Computed values

CaBa₃H₇ (Cmcm, no. 63) was studied in DFT (r2SCAN), where its cell volume V equals 900.2 Å³ and its number of atoms in the cell equals 44.
CrWO₆ (P2₁, no. 4) was studied in DFT (PBEsol), where its cell volume V equals 207.2 Å³ and its number of atoms in the cell equals 16.
LuGe₂NbO₈ (I4̄, no. 82) was studied in DFT (PBEsol), where its cell volume V equals 248.7 Å³ and its number of formula units Z equals 2.
ordered Zr₀.₅Ti₂.₅S₄ (Cmmm, no. 65) was studied in DFT (r2SCAN), where its cell volume V equals 480.1 Å³ and its number of atoms in the cell equals 28.
Within DFT (PBEsol), ordered CrSn₀.₅Ge₁.₅ (Amm2, no. 38) (remark: doubtful: it relaxed to a cell whose proportions differ from the given one's by over 8%) is found to have a cell volume V (12 atoms) of 176.9 Å³.
CaAlTaO5 (C2/c) was studied in DFT (r2SCAN), where its cell volume V (32 atoms) equals 402.9 Å³.
Within DFT (r2SCAN), Ga2B3N3P2 (I-4m2) is found to have a cell volume V (Z = 2) of 205.5 Å³.
Within RPBE, SiC (P3m1, no. 156) is found to have a cell volume V (10 atoms) of 107.1 Å³ and a volume per atom of 10.71 Å³.
Within DFT (r2SCAN), Sc₄CS₂ (Cmmm, no. 65) is found to have a cell volume V of 258.3 Å³ and a number of formula units Z of 2.
InSc₂Se (P6₃/mmc, no. 194) was studied in DFT (r2SCAN), where its cell volume V equals 180.8 Å³, its number of formula units Z equals 2 and its volume per atom equals 22.60 Å³.
Mg₃BO₆H₃ (P6̄m2, no. 187) was studied in r2SCAN+rVV10, where its cell volume V (Z = 1) equals 174.6 Å³.
Cu₂Gd₂O₂TeS (P4mm, no. 99) was studied in DFT (r2SCAN), where its cell volume V equals 137.6 Å³ and its number of formula units Z equals 1.